| Crystal | Space group | Method | Result | experiment |
|---|---|---|---|---|
| RbMnAsCl6 | P312 | r²SCAN+U+rVV10 shifted to the HSE06 gap | refractive index at long wavelengths 1.87; electronic permittivity 3.51; refractive index at 589 nm 1.94; birefringence at long wavelengths 0.033; birefringence at 589 nm 0.042; Abbe number 19 | - |
| Bi2O3 | P1 | r²SCAN shifted to the HSE06 gap | refractive index at long wavelengths 2.40; electronic permittivity 5.75; refractive index at 589 nm 2.55; birefringence at long wavelengths 0.070; birefringence at 589 nm 0.108; onset of direct absorption at 1 per μm 2.68 eV | Bi2O3 (P21/c): refractive index 2.45 (at 589 nm) |
| YCm3(PO4)4 | Cm | r²SCAN shifted to the HSE06 gap | refractive index at long wavelengths 1.73; electronic permittivity 3.01; refractive index at 589 nm 1.75; birefringence at long wavelengths 0.068; birefringence at 589 nm 0.070; Abbe number 80 | - |
| Na2CeSbTe4 | P2/m | r²SCAN+rVV10 shifted to the HSE06 gap | refractive index at long wavelengths 2.89; electronic permittivity 8.36; refractive index at 589 nm 3.26; birefringence at long wavelengths 0.271; birefringence at 589 nm 0.429; onset of direct absorption at 1 per μm 2.83 eV | - |
| TlCaVBr6 | C2/c | r²SCAN+U+rVV10 shifted to the HSE06 gap | refractive index at long wavelengths 1.97; electronic permittivity 3.88; refractive index at 589 nm 2.13; birefringence at long wavelengths 0.026; birefringence at 589 nm 0.091; onset of direct absorption at 1 per μm 2.20 eV | - |
| MnAl2I4Br4 | C2/m | r²SCAN+U+rVV10 shifted to the HSE06 gap | refractive index at long wavelengths 1.94; electronic permittivity 3.76; refractive index at 589 nm 1.99; birefringence at long wavelengths 0.076; birefringence at 589 nm 0.087; Abbe number 25 | - |
| AcCoIO6 | P312 | r²SCAN shifted to the HSE06 gap | refractive index at long wavelengths 1.90; electronic permittivity 3.61; refractive index at 589 nm 1.94; birefringence at long wavelengths 0.070; birefringence at 589 nm 0.096; Abbe number 23 | - |
| ScInO3 | P63/mmc | r²SCAN shifted to the HSE06 gap | refractive index at long wavelengths 1.99; electronic permittivity 3.95; refractive index at 589 nm 2.03; birefringence at long wavelengths 0.045; birefringence at 589 nm 0.041; Abbe number 31 | - |
| NbTe3O9 | Cc | r²SCAN shifted to the HSE06 gap | refractive index at long wavelengths 2.23; electronic permittivity 4.96; refractive index at 589 nm 2.08; birefringence at long wavelengths 0.293; birefringence at 589 nm 0.466; onset of direct absorption at 1 per μm 1.45 eV | - |
| BiAuSnTe3 | P21/m | r²SCAN+rVV10 shifted to the HSE06 gap | refractive index at long wavelengths 4.76; electronic permittivity 22.6; refractive index at 589 nm 5.53; birefringence at long wavelengths 0.845; birefringence at 589 nm 0.791; onset of direct absorption at 1 per μm 1.20 eV | - |
| C16H26Cl2N4O4Pt | P-1 | r²SCAN+rVV10 shifted to the HSE06 gap | refractive index at long wavelengths 1.84; electronic permittivity 3.38; refractive index at 589 nm 1.91; birefringence at long wavelengths 0.238; birefringence at 589 nm 0.333; Abbe number 12 | - |
| RbSrCeCl6 | P-31c | r²SCAN+U shifted to the HSE06 gap | refractive index at long wavelengths 1.52; electronic permittivity 2.32; refractive index at 589 nm 1.54; birefringence at long wavelengths 0.019; birefringence at 589 nm 0.020; Abbe number 62 | - |
| CsZnPO4 | P21/c | r²SCAN shifted to the HSE06 gap | refractive index at long wavelengths 1.61; electronic permittivity 2.58; refractive index at 589 nm 1.62; birefringence at long wavelengths 0.004; birefringence at 589 nm 0.005; Abbe number 69 | - |
| C11H11BrO2 | P-1 | r²SCAN+rVV10 shifted to the HSE06 gap | refractive index at long wavelengths 1.84; electronic permittivity 3.37; refractive index at 589 nm 1.92; birefringence at long wavelengths 0.463; birefringence at 589 nm 0.582; Abbe number 12 | - |
| Fr2TlFeO4 | I-4 | r²SCAN+U shifted to the HSE06 gap | refractive index at long wavelengths 2.04; electronic permittivity 4.15; refractive index at 589 nm 2.18; birefringence at long wavelengths 0.068; birefringence at 589 nm 0.073; onset of direct absorption at 1 per μm 2.71 eV | - |
| CsBC3ClF9 | P213 | r²SCAN shifted to the HSE06 gap | refractive index at long wavelengths 1.46; electronic permittivity 2.14; refractive index at 589 nm 1.47; Abbe number 84; onset of direct absorption at 1 per μm 8.52 eV; calculated onset above band gap 0.12 eV | - |
| KLi2AsBr6 | R-3 | r²SCAN+rVV10 shifted to the HSE06 gap | refractive index at long wavelengths 2.01; electronic permittivity 4.06; refractive index at 589 nm 2.12; birefringence at long wavelengths 0.050; birefringence at 589 nm 0.066; Abbe number 13 | - |
| Rb2LiRuBr6 | C2/m | r²SCAN+rVV10 shifted to the HSE06 gap | refractive index at long wavelengths 1.94; electronic permittivity 3.77; refractive index at 589 nm 2.17; birefringence at long wavelengths 0.036; birefringence at 589 nm 0.356; onset of direct absorption at 1 per μm 2.07 eV | - |
| SrTiIrO6 | P312 | r²SCAN shifted to the HSE06 gap | refractive index at long wavelengths 2.37; electronic permittivity 5.59; refractive index at 589 nm 2.83; birefringence at long wavelengths 0.308; birefringence at 589 nm 0.697; onset of direct absorption at 1 per μm 2.17 eV | - |
| Ca7Ge2NbN9 | P21/m | r²SCAN shifted to the HSE06 gap | refractive index at long wavelengths 2.30; electronic permittivity 5.31; refractive index at 589 nm 2.41; birefringence at long wavelengths 0.063; birefringence at 589 nm 0.092; Abbe number 16 | - |
| Sr5In2P6 | Pbam | r²SCAN+rVV10 shifted to the HSE06 gap | refractive index at long wavelengths 2.92; electronic permittivity 8.55; refractive index at 589 nm 3.52; birefringence at long wavelengths 0.211; birefringence at 589 nm 0.574; onset of direct absorption at 1 per μm 1.68 eV | - |
| CaMnOSe | Pca21 | r²SCAN shifted to the HSE06 gap | refractive index at long wavelengths 2.16; electronic permittivity 4.67; refractive index at 589 nm 2.25; birefringence at long wavelengths 0.053; birefringence at 589 nm 0.066; Abbe number 16 | - |
| In4AsP3 | P-43m | r²SCAN+rVV10 shifted to the HSE06 gap | refractive index at long wavelengths 3.11; electronic permittivity 9.67; refractive index at 589 nm 3.49; onset of direct absorption at 1 per μm 1.19 eV; calculated onset above band gap 0.04 eV; onset of direct absorption at 10 per μm 2.51 eV | - |
| CaTi2O5 | Pmmn | r²SCAN shifted to the HSE06 gap | refractive index at long wavelengths 1.97; electronic permittivity 3.89; refractive index at 589 nm 2.01; birefringence at long wavelengths 0.125; birefringence at 589 nm 0.130; Abbe number 33 | - |
| CsRb2AlAs2 | Ibam | r²SCAN+rVV10 shifted to the HSE06 gap | refractive index at long wavelengths 2.55; electronic permittivity 6.51; refractive index at 589 nm 2.91; birefringence at long wavelengths 0.186; birefringence at 589 nm 0.551; onset of direct absorption at 1 per μm 1.41 eV | - |
| YCu4Co3O12 | Im-3 | r²SCAN+U shifted to the HSE06 gap | refractive index at long wavelengths 3.38; electronic permittivity 11.4; refractive index at 589 nm 4.82; onset of direct absorption at 1 per μm 2.20 eV; calculated onset above band gap 0.20 eV; onset of direct absorption at 10 per μm 2.23 eV | - |
| Rb3CaPb2Cl9 | P-3m1 | r²SCAN+rVV10 shifted to the HSE06 gap | refractive index at long wavelengths 1.77; electronic permittivity 3.13; refractive index at 589 nm 1.82; birefringence at long wavelengths 0.007; birefringence at 589 nm 0.008; Abbe number 22 | - |
| NaLaEuF6 | P3 | r²SCAN shifted to the HSE06 gap | refractive index at long wavelengths 1.57; electronic permittivity 2.47; refractive index at 589 nm 1.60; birefringence at long wavelengths 0.009; birefringence at 589 nm 0.018; Abbe number 17 | - |
| AgZrBr6 | C2/m | r²SCAN+rVV10 shifted to the HSE06 gap | refractive index at long wavelengths 2.75; electronic permittivity 7.58; refractive index at 589 nm 2.24; birefringence at long wavelengths 1.079; birefringence at 589 nm 0.071; onset of direct absorption at 1 per μm 1.01 eV | - |
| CaTeO4 | P2/c | r²SCAN shifted to the HSE06 gap | refractive index at long wavelengths 1.86; electronic permittivity 3.44; refractive index at 589 nm 1.89; birefringence at long wavelengths 0.063; birefringence at 589 nm 0.070; Abbe number 35 | - |
| BaGeTe3 | C2/m | r²SCAN+rVV10 shifted to the HSE06 gap | refractive index at long wavelengths 3.09; electronic permittivity 9.52; refractive index at 589 nm 3.38; birefringence at long wavelengths 0.359; birefringence at 589 nm 0.295; onset of direct absorption at 1 per μm 1.31 eV | - |
| CsTlTeF6 | P3 | r²SCAN shifted to the HSE06 gap | refractive index at long wavelengths 1.70; electronic permittivity 2.88; refractive index at 589 nm 1.73; birefringence at long wavelengths 0.066; birefringence at 589 nm 0.073; Abbe number 36 | - |